Computed values

Formula, Symmetry, Case, Method, Median phonon MFP for thermal transport [nm], Median speed of heat-carrying phonons [km/s], Median lifetime of heat-carrying phonons [ps]
Sr3Pd2O6 (strontium palladium oxide), C2/c, temperature: 300 K, r²SCAN, 32, 2.8, 9.8